DFT results

## RuB2(001) [Pmmn] on TeO2(101) [P41212]
r2SCAN+rVV10 results
shortest distance across: 2.03 Å
interface dipole: -1.16 eV

## Mo3Ge(100) [Pm-3n] on Sb2S3(100) [Pnma]
r2SCAN+rVV10 results
shortest distance across: 2.35 Å
interface dipole: -0.632 eV

## Pnnm NiSb2(110) on C2/c Bi2Se3O10(100)
r2SCAN+rVV10 results
shortest distance across: 1.93 Å
interface dipole: -1.59 eV

## Ti5Te4(100) [I4/m] on Sr3SiO(100) [Pnma]
r2SCAN+rVV10 results
shortest distance across: 2.87 Å
interface dipole: 2.11 eV

## NaInS2(10-14) [R-3m] on SrBi2Ta2O9(100) [Cmc21]
r2SCAN+rVV10 results
shortest distance across: 2.19 Å
interface dipole: -1.35 eV

## B13C2(0001) [R-3m] on K2SiF6(111) [Fm-3m]
r2SCAN+rVV10 results
shortest distance across: 2.84 Å
interface dipole: 0.36 eV

## ZnS(100) [F-43m] on AlP(100) [F-43m], coincidence cell 2
r2SCAN+rVV10 results
shortest distance across: 2.31 Å

## TiN(100) [Fm-3m] on CdSe(100) [F-43m]
r2SCAN+rVV10 results
shortest distance across: 2.36 Å
interface dipole: -1.22 eV

## PdCu3(110) [Pm-3m] on Ca2SiO4(010) [Pnma]
r2SCAN+rVV10 results
shortest distance across: 1.92 Å
interface dipole: 1.90 eV

## P63/mmc Hf(0001) on P63/mmc MoSe2(0001)
r2SCAN+rVV10 results
shortest distance across: 2.68 Å
interface dipole: -0.10 eV

## Pm-3m PrMg(100) on P42/nmc HfO2(001)
r2SCAN+rVV10 results
shortest distance across: 2.34 Å
interface dipole: -1.48 eV

## Pd7Se4(110) [P21212] on TiH2(101) [I4/mmm]
r2SCAN+rVV10 results
shortest distance across: 1.74 Å

## R-3m PtCoO2(01-12) on P63mc InN(11-20)
r2SCAN+rVV10 results
shortest distance across: 1.99 Å
interface dipole: 0.51 eV

## NbTe2(10-1) [C2/m] on Y3TaO7(010) [C2221], coincidence cell 2
r2SCAN+rVV10 results
shortest distance across: 1.88 Å
interface dipole: 0.898 eV

## ZrRh3(110) [Pm-3m] on Bi2O2Se(103) [I4/mmm]
r2SCAN+rVV10 results
shortest distance across: 2.05 Å

## LaPd3(111) [Pm-3m] on SnS(100) [Pnma]
r2SCAN+rVV10 results
shortest distance across: 2.56 Å
interface dipole: -0.346 eV